| crystal | space group | case | expt. | theory | lowest zone-center optical phonon frequency (negative if imaginary) [cm-1] | directionally averaged lattice thermal conductivity κ$_L$ at 300 K [W/mK] | lattice thermal conductivity perpendicular to the c axis at 300 K [W/mK] | phonon thermal conductivity along the c-axis at 300 K [W/mK] | isotropic average of the lattice thermal conductivity tensor at 300 K in the absence of isotopic disorder [W/mK] |
|---|---|---|---|---|---|---|---|---|---|
| C | Fd-3m | +0.8% biaxial strain in the (001) plane | unstrained C (diamond, Fd-3m): thermal conductivity = 2000 W/(m K) (293 K), thermal conductivity = 2000 W/(m K) (type I) | PBEsol | 1286 | 2211 | 2206 | 2220 | 3082 |